{"compound": "Sc12Pt6In", "space_group": "#204", "method": "r2SCAN", "conventional cell volume (Z = 2) [Å³]": 807.5}
{"compound": "TiNbGe2Si2", "space_group": "#5", "method": "MACE-MPA-0 (machine-learned potential)", "conventional cell volume (Z = 2) [Å³]": 183.9, "volume per atom [Å³]": 15.33}
{"compound": "Nb4Cr4CN3", "space_group": "#38", "method": "SevenNet-0 (machine-learned potential)", "conventional cell volume [Å³]": 272.6, "number of formula units Z": 2, "volume per atom [Å³]": 11.36}
{"compound": "Zr2Au", "space_group": "#139", "method": "SevenNet-0 (machine-learned potential)", "conventional cell volume [Å³]": 128.7, "number of formula units Z": 2}
{"compound": "K2TaAlO6", "space_group": "#225", "method": "r2SCAN", "conventional cell volume (Z = 4) [Å³]": 476.3, "volume per atom [Å³]": 11.91}
{"compound": "Cd2SeS", "space_group": "P-4m2", "method": "r2SCAN", "conventional cell volume [Å³]": 108.1, "number of atoms in the cell": 4}
{"compound": "KNbO3", "space_group": "Pm-3m", "method": "LAK", "conventional cell volume [Å³]": 66.66, "number of atoms in the cell": 5}
{"compound": "TaNiAu", "space_group": "#44", "method": "r2SCAN", "conventional cell volume [Å³]": 90.18, "number of formula units Z": 2}
{"compound": "CuC4N2H4Cl2", "space_group": "#12", "method": "vdW-DF", "conventional cell volume [Å³]": 330.8, "number of formula units Z": 2}
{"compound": "YF3", "space_group": "#225", "method": "SevenNet-l3i5 (machine-learned potential)", "conventional cell volume [Å³]": 174.7, "number of formula units Z": 4}
{"compound": "In3MoO7", "space_group": "#4", "method": "r2SCAN+U", "conventional cell volume [Å³]": 266.9, "number of atoms in the cell": 22}
{"compound": "Sr3Cu2Fe2O5Se2", "space_group": "#139", "method": "r2SCAN", "conventional cell volume (Z = 2) [Å³]": 425.3}
{"compound": "Pt", "space_group": "#194", "method": "PBE", "conventional cell volume (4 atoms) [Å³]": 62.67}
{"compound": "PdOsS3", "space_group": "#33", "method": "r2SCAN+rVV10", "conventional cell volume (20 atoms) [Å³]": 322.0, "volume per atom [Å³]": 16.10}
{"compound": "LiAlTiO4", "space_group": "P4322", "method": "r2SCANh", "conventional cell volume (Z = 4) [Å³]": 270.5}
{"compound": "CsTh3Te6", "space_group": "#162", "method": "r2SCAN+rVV10", "conventional cell volume (Z = 1) [Å³]": 487.4, "volume per atom [Å³]": 48.74}